Calculated properties

| crystal | space group | theory | unit-cell volume (20 atoms) [Å³] | volume per atom [Å³] |
|---|---|---|---|---|
| NiTe4Y5 | No. 87 | PBEsol | 539.4 | 26.97 |